Simulation summary

According to r²SCAN, Ca₃In₂ in C2/c, no. 15 has a permittivity at 633 nm (ε1) of -8.0 and a permittivity at 633 nm (ε2) of 12. According to r2SCAN+SOC, hole-type charge carriers in Li₃RhH₄ in Cmcm, no. 63 (remark: The undoped crystal's own electrons and holes change the coefficient by 10 μV/K or more up to 10¹⁹ per cm³ at 600 K and up to 10²⁰ at 900 K, and the second set's often at heavier doping and lower temperature too. Those values, of which some even have their sign reversed, hang on the gap, and on giving electrons and holes the same relaxation time. r2SCAN usually makes a gap too narrow. HSE06 gives these bands a gap of 1.00 eV) has a Seebeck coefficient at 900 K (doping 1e+18 per cm³) of -25 μV/K, a Seebeck coefficient at 900 K (doping 1e+19 per cm³) of 122 μV/K, a Seebeck coefficient at 900 K (doping 1e+20 per cm³) of 332 μV/K and a Seebeck coefficient at 900 K (doping 1e+21 per cm³) of 145 μV/K. At the r2SCAN+rVV10 level, Tl₂S in P6₃/mmc, no. 194 shows a barrier to sliding of 2.89 meV/Å² and a barrier to sliding, at the harder gap if there are two of 2.89 meV/Å². According to LDA, Ca₄BiSe₂Cl in I4/mmm, no. 139 (remark: doubtful) has a hole mass (harmonic mean over directions) of 0.318 m_e. At the r2SCAN+SOC level, RbK₂CrO₄ in Fmm2, no. 42 shows an orbital moments (spins along c, Cr) of -0.003 μB and an orbital moments (spins along a, Cr) of -0.018 μB. According to r²SCAN, Ba₂SnO₂Se₂ in I4/mmm, no. 139 has a rms displacement along one axis at 298 K (Ba) of 0.095 Å, a rms displacement along one axis at 298 K (Sn) of 0.077 Å, a rms displacement along one axis at 298 K (O) of 0.105 Å and a rms displacement along one axis at 298 K (Se) of 0.093 Å. According to r2SCAN+rVV10, V₂Se₉ in C2/c, no. 15 has an elastic constant (C11) of 50.6 GPa, an elastic constant (C12) of 10.5 GPa, an elastic constant (C13) of 14.7 GPa, an elastic constant (C22) of 28.2 GPa, an elastic constant (C23) of 9.3 GPa and an elastic constant (C33) of 48.9 GPa. According to r2SCAN+SOC, hole-type charge carriers in full-Heusler Fe₂TiSi (remark: The undoped crystal's own electrons and holes change the coefficient by 10 μV/K or more up to 10¹⁸ per cm³ at 600 K and up to 10¹⁹ at 900 K, and the second set's often at heavier doping and lower temperature too. Those values hang on the gap, and on giving electrons and holes the same relaxation time) has a highest power factor over relaxation time (300 K) of 8.6 ×10¹⁰ W/(m K² s), a highest power factor over relaxation time (600 K) of 34 ×10¹⁰ W/(m K² s) and a highest power factor over relaxation time (900 K) of 71 ×10¹⁰ W/(m K² s). At the r2SCAN+rVV10 with HSE06 band edges level, P63/mmc WS2(0001) on P42/mnm NiF2(101) shows a valence offset (film less substrate) of 3.05 eV and a conduction offset (film less substrate) of -1.43 eV. According to optB86b-vdW, the (001) facet of orthorhombic NiGe (11.5 Å thick film) has a density of states within about 0.2 eV of the Fermi level of 0.463 states/eV per atom. At the r²SCAN level, the V_B⁰ defect in BaB₂S₄ in Cc, no. 9 (Wyckoff position 4a at (0.31, 0.13, 0.59), B-rich limit) shows a unrelaxed formation energy of 4.74 eV and a change of net moment of 1 μB. According to HSE, K2SrCdBi2 in Pmc21 has a calculated least direct gap of 0.22 eV and a calculated band gap with spin-orbit coupling of 0.00 eV. At the r2SCAN with HSE06 band edges level, monoclinic Sr₂CaWO₆ (remark: only lower bounds) shows a p type limit above valence band of 1.59 eV and a n type limit below conduction band of -0.04 eV. At the r2SCAN+rVV10 level, TaSeS in R3m, no. 160 shows a colour CIELAB (L*) of 61, a colour CIELAB (a*) of 1, a colour CIELAB (b*) of -3 and a colour CIELAB (C*) of 3. At the HSE06+SOC level, AgCuCdGeSe₄ in I4̄, no. 82 shows a undoped Seebeck coefficient (a, 600 K) of -466 μV/K, a undoped Seebeck coefficient (a, 900 K) of -298 μV/K, a undoped Seebeck coefficient (c, 600 K) of -484 μV/K and a undoped Seebeck coefficient (c, 900 K) of -314 μV/K. According to r²SCAN, CsCaZrF₇ in Cmcm, no. 63 has an energy above hull of 0.0 meV/atom, a cohesive energy of 5.43 eV/atom and a density of 3.89 g/cm³. At the r²SCAN level, Ba₂TiMnO₆ in Fm3̄m, no. 225 (with the lattice vectors of Ba₂ZrMnO₆) shows a mean distance to the nearest neighbour of 2.172 Å and a mean distance from the Ti site to its 6 nearest neighbours of 2.041 Å. At the r²SCAN level, ordered In₀.₅Al₀.₅F₃ in R3̄, no. 148 shows a bulk modulus of 30 GPa. According to r2SCAN+rVV10, AgCuIn₂Se₄ in I4̄2m, no. 121 has a bulk over shear modulus of 3.44, a longitudinal sound speed of 3.80 km/s, a transverse sound speed of 1.74 km/s, a mean sound speed of 1.96 km/s, a Debye temperature of 198 K and a minimum lattice thermal conductivity of 0.46 W/(m K). At the HSE level, the (110) facet of BaSr₂Pd₂ in Cmc2₁, no. 36 (13.2 Å thick film) shows a density of states within about 0.2 eV of the Fermi level of 0.418 states/eV per atom. According to r²SCAN, Y₅Mg₂₄ in I4̄3m, no. 217 has a tensile strain at the peak stress of 16 % and an ideal tensile strength along a cube axis of 7.09 GPa. According to r2SCAN+SOC, mobile electrons in ZrNiGe in Pnma, no. 62 (remark: The undoped crystal's own electrons and holes change the coefficient by 10 μV/K or more up to 10²¹ per cm³ at 300 K, up to 10²¹ at 600 K and up to 10²¹ at 900 K, and the second set's often at heavier doping and lower temperature too. Those values hang on the overlap, and on giving electrons and holes the same relaxation time. HSE06 gives these bands no gap) has a highest power factor over relaxation time (300 K) of 15 ×10¹⁰ W/(m K² s), a highest power factor over relaxation time (600 K) of 31 ×10¹⁰ W/(m K² s) and a highest power factor over relaxation time (900 K) of 33 ×10¹⁰ W/(m K² s). At the r2SCAN+rVV10 with HSE06 band edges level, the Mg_In defect in AgInTeS in Cc, no. 9 (Δμ at the growth limit of lowest defect ΔH_f) shows a formation energy with Fermi level in mid gap of 0.93 eV. At the r²SCAN level, NdVO4 in I41/amd (remark: 4f levels left out) shows a calculated least direct gap of 3.38 eV. Experiment gives it an optical gap of 3.72 eV (zircon, single crystal, 298 K, direct, optical absorption). At the PET-MAD-S 1.6 (machine-learned potential) level, Na₂LiRhH₆ in P3̄m1, no. 164 ((0001)-plane biaxial strain: +1.6%) shows a lowest optical phonon at the zone centre (negative if imaginary) of -176.7 cm⁻¹. According to RPBE, Ta₇Co₆ in R3̄m, no. 166 (compare: mixture) has a volume in RPBE of 14.63 Å³ per atom, a formation energy in RPBE of -0.243 eV per atom and a largest moment on an atom in RPBE of 0.00 μB. According to r²SCAN, YScAl in P6₃/mmc, no. 194 (remark: the magnetic order is undecided) has a largest atomic moment of 0.18 μB, a magnetisation of 0.10 T, a size of the spin polarisation at Fermi level of 40 % and a lead of parallel spins over the best other order of 1 meV per magnetic atom. According to r2SCAN+rVV10, CrVSbTe₃ in Pmn2₁, no. 31 (remark: the magnetic order is undecided) has a largest atomic moment of 3.20 μB, a magnetisation of 0.45 T, a size of the spin polarisation at Fermi level of 23 % and a lead of parallel spins over the best other order of 2 meV per magnetic atom. According to r2SCAN+rVV10, YAuS₂ in C2/c, no. 15 has a field gradient Vzz (Y) of 2.92 ×10²¹ V/m², a field gradient's asymmetry (Y) of 0.43, a field gradient Vzz (S) of 7.53 ×10²¹ V/m², a field gradient's asymmetry (S) of 0.09, a quadrupole coupling size (S) of 12.6 MHz and a highest NQR line (S) of 6.33 MHz. According to HSE, HfSb₂ in I4/mmm, no. 139 has a density of states within about 0.2 eV of the Fermi level of 0.351 states/eV per atom and a mean Fermi velocity of 9.512 10⁵ m/s. At the r²SCAN level, Y₁₂Ru₆Sn in Im3̄, no. 204 shows a density of 6.20 g/cm³. According to r2SCAN shifted to the HSE06 gap, Li₂Cu₂ThSe₄ in C2/m, no. 12 has a refractive index at long wavelengths of 2.62, an electronic permittivity of 6.88, a refractive index at 589 nm of 2.90, a birefringence at long wavelengths of 0.181, a birefringence at 589 nm of 0.266 and an onset of direct absorption at 1 per μm of 2.35 eV.